Computed values

BaMgAs<sub>2</sub> (space group Fmm2), conduction electrons | r2SCAN+SOC (remark: The undoped crystal's own electrons and holes change the coefficient by 10 μV/K or more up to 10¹⁹ per cm³ at 300 K, up to 10¹⁹ at 600 K and up to 10²⁰ at 900 K, and the second set's often at heavier doping and lower temperature too. Those values hang on the gap, and on giving electrons and holes the same relaxation time. r2SCAN usually makes a gap too narrow. HSE06 gives these bands a gap of 0.12 eV) | Seebeck coefficient (1e+18 cm⁻³ doping, 600 K): -99 μV K⁻¹ | Seebeck coefficient (1e+19 cm⁻³ doping, 600 K): -98 μV K⁻¹ | Seebeck coefficient (1e+20 cm⁻³ doping, 600 K): -80 μV K⁻¹
Li<sub>2</sub>SnS<sub>3</sub> (space group C2/c), conduction electrons | HSE06+SOC | Seebeck coefficient (1e+18 cm⁻³ doping, 600 K): -632 μV K⁻¹ | Seebeck coefficient (1e+19 cm⁻³ doping, 600 K): -435 μV K⁻¹ | Seebeck coefficient (1e+20 cm⁻³ doping, 600 K): -248 μV K⁻¹ | Seebeck coefficient (1e+21 cm⁻³ doping, 600 K): -93 μV K⁻¹
Ag<sub>2</sub>CuAsSe<sub>4</sub> (space group I-4), conduction electrons | HSE06+SOC | Seebeck coefficient (1e+18 cm⁻³ doping, 600 K): -298 μV K⁻¹ | Seebeck coefficient (1e+19 cm⁻³ doping, 600 K): -167 μV K⁻¹ | Seebeck coefficient (1e+20 cm⁻³ doping, 600 K): -121 μV K⁻¹
Sr2Ca2Bi2Se (space group I4/mmm), electrons | HSE06+SOC | Seebeck coefficient (1e+18 cm⁻³ doping, 600 K): -286 μV K⁻¹ | Seebeck coefficient (1e+20 cm⁻³ doping, 600 K): -82 μV K⁻¹